Calculated properties

Al2O6Sr3 (R-3c, rhombohedral)
functional: GGA-PBEsol
shear modulus (Hill average): 21.29 GPa
Young's modulus (Hill average): 58.26 GPa
elastic constant C11: 148.2 GPa
elastic constant C12: 90.95 GPa
elastic constant C13: 31.58 GPa

Co3Si (I4/mmm, tetragonal)
functional: r2SCAN meta-GGA
magnetic moment: 0.9 μB per atom

C14H18Cl2HgN2 (P-4b2)
functional: r2SCAN+rVV10
elastic constant (C11): 20.6 GPa
elastic constant (C12): 13.7 GPa
elastic constant (C13): 8.9 GPa
elastic constant (C33): 19.0 GPa
elastic constant (C44): 2.8 GPa
elastic constant (C66): 8.8 GPa

BeHg3SeTe3 (R3m, rhombohedral)
functional: PBE0
calculated smallest direct gap: 0.719 eV

Ba2N3Ta (Cmcm, orthorhombic)
functional: r2SCAN meta-GGA
field gradient Vzz (Ba): -7.28 ×10²¹ V/m²
field gradient's asymmetry (Ba): 0.79
quadrupole coupling size (Ba): 41.6 MHz
highest NQR line (Ba): 22.8 MHz
field gradient Vzz (Ta): -16.4 ×10²¹ V/m²
field gradient's asymmetry (Ta): 0.64

Cs2F5Ti (Pmmm, orthorhombic)
functional: r2SCAN+U
mean field temperature: 30 K
Curie Weiss temperature: -30 K
magnon bandwidth: 16 meV
fastest magnon speed: 9.7 km/s

CGeSn2 (R3m, rhombohedral)
functional: GGA-PBEsol
lowest optical phonon at the zone centre (negative if imaginary): 35.87 cm⁻¹

fcc Mg, NSP calculation
functional: r2SCAN meta-GGA
formation energy: 0.0 eV per atom

C17H13N3O (P-1)
functional: r2SCAN+rVV10
field gradient Vzz (O): 16.2 ×10²¹ V/m²
field gradient's asymmetry (O): 0.56
quadrupole coupling size (O): 10.0 MHz
highest NQR line (O): 2.84 MHz

AsPU (P4/nmm, tetragonal)
functional: r2SCAN meta-GGA
remark: metallic, and in good metals electrons carry most of the heat
bulk over shear modulus: 1.39
longitudinal sound speed: 4.35 km/s
transverse sound speed: 2.64 km/s
mean sound speed: 2.92 km/s
Debye temperature: 317 K
minimum lattice thermal conductivity: 0.71 W/(m K)

AsB8P6Sb (Amm2, orthorhombic), under uniaxial strain of -1.2% in the [001] direction
functional: DD-RSH-CAM
calculated smallest direct gap: 1.730 eV

AlMgSr6 (I4/mmm, tetragonal)
functional: r2SCAN meta-GGA
states at the Fermi level: 0.74 per eV per atom

Ca4Mg2SSe5 (C2/m, monoclinic)
functional: PET-OMat-S+D3(BJ) (machine-learned potential)
shear modulus (Hill average): 36.95 GPa
Young's modulus (Hill average): 91.23 GPa
highest zone-centre vibration of the computed cell: 285.6 cm⁻¹
energy of mixing from Mg6SSe5 and Ca6SSe5 in the C2/m structure: 28.69 meV/atom
Poisson's ratio (Hill average): 0.234
longitudinal speed of sound in a polycrystal: 5.293 km/s

SrLaRhO4 (I4mm)
functional: r2SCAN meta-GGA
interband onset: 1.53 eV
sunlight absorbed by an opaque piece: 79 %
daylight through a 10 nm film: 69 %
width of hyperbolic range: 0.00 eV
mean interband ε2 from 800 to 2500 nm: 0.21

PSc3Te2 (C2/c, monoclinic)
functional: r2SCAN meta-GGA
field gradient Vzz (P): -1.19 ×10²¹ V/m²
field gradient's asymmetry (P): 0.25

Ca4CuGa (I422, tetragonal)
functional: r2SCAN meta-GGA
states at the Fermi level per eV per atom of its element (Ca 3d): 0.63
states at the Fermi level per eV per atom of its element (Cu 3d): 0.049
states at the Fermi level per eV per atom of its element (Ga 4s): 0.014
states at the Fermi level per eV per atom of its element (Ga 4p): 0.99